## H interstitial at the Er₃Si₅(0001)/Si(111) interface, impurity sheet density 1.3×10¹⁴ cm⁻²
hybrid DFT (HSE06) results
remark: a coarse k-mesh; an idealized interface; the same calculation in r2SCAN failed its lab check
change in n-type Schottky barrier height (doped − undoped): 0.00 eV

## substitutional B on the Si site at the TiSi(001)/Si(111) interface, impurity sheet density 1.95×10¹⁴ cm⁻²
hybrid DFT (HSE06) results
remark: another sort of site lies lower; a lone dopant may differ; an idealized interface; the same calculation in r2SCAN failed its lab check
change in n-type Schottky barrier height (doped − undoped): 0.51 eV

## O as an interstitial at the interface of NiSi0.5Ge0.5(010) on Si0.5Ge0.5(001), 1.62×10¹⁴ per cm²
DFT (r2SCAN) results
remark: another sort of site lies lower; the Fermi level reaches a band edge; an idealized interface; this method failed its lab check
change in n-type Schottky barrier height (doped − undoped): 0.03 eV